Computed values

Crystal & Symmetry & Method & Theoretical G0W0 band gap without excitonic effects [eV] \\
\hline
beta-NOTa & P2$_1$/c & G0W0 from r2SCAN, before the exciton & 3.04 \\
NbO$_{11}$Ta$_3$Tl$_2$ & C2/c & G0W0 from r2SCAN, before the exciton & 3.39 \\
rutile GeO$_2$ & - & G0W0 from r2SCAN, before the exciton & 4.40 \\
Ca$_7$CdO$_8$ & P4/mmm & G0W0 from r2SCAN, before the exciton & 4.16 \\